Computed values

* Na2PdSb2 (Cmcm): HSEsol magnetic moment 0.00 μB per formula unit